Computed values

With r2SCAN + SOC, we obtain for calcium indium nitride (Ca$_2$InN) [Cmcm, orthorhombic] (remark: The undoped crystal's own electrons and holes change the coefficient by 10 μV/K or more up to 10²¹ per cm³ at 300 K, up to 10²¹ at 600 K and up to 10²¹ at 900 K, and the second set's often at heavier doping and lower temperature too. Those values hang on the overlap, and on giving electrons and holes the same relaxation time. r2SCAN can close a real gap. HSE06 gives these bands no gap) an undoped electrical conductivity over relaxation time along the a axis at 300 K of 300 ×10¹⁸ per Ω m s, an undoped electrical conductivity over relaxation time along the a axis at 600 K of 290 ×10¹⁸ per Ω m s, an undoped electrical conductivity over relaxation time along the a axis at 900 K of 280 ×10¹⁸ per Ω m s, an intrinsic b-axis conductivity normalised by the relaxation time τ at 300 K of 5.7 ×10¹⁸ per Ω m s, an intrinsic b-axis conductivity normalised by the relaxation time τ at 600 K of 5.7 ×10¹⁸ per Ω m s and an intrinsic b-axis conductivity normalised by the relaxation time τ at 900 K of 5.9 ×10¹⁸ per Ω m s.
With r2SCAN+rVV10, we obtain for orthorhombic PbO a mass per unit volume of 9.64 g/cm3, a ΔE vs. competing phases of -193 meV per atom and a crystal binding energy relative to isolated atoms of 4.24 eV atom⁻¹. Measurements on it find a density of 9.641 g/cm³ (massicot (β), X-ray density) and a cohesive energy of 3.4134 eV per atom (yellow, 0 K).
Calculations on holes in perovskite BaZrS$_3$ with HSE06 + SOC yield a maximum power factor divided by relaxation time at 300 K of 18 ×10¹⁰ W/(m K² s), a maximum power factor divided by relaxation time at 600 K of 38 ×10¹⁰ W/(m K² s) and a maximum power factor divided by relaxation time at 900 K of 51 ×10¹⁰ W/(m K² s).
Calculations on Na2SiMoN4 [I-4] with LDA yield an average volume per atom of 13.1 Å3/atom.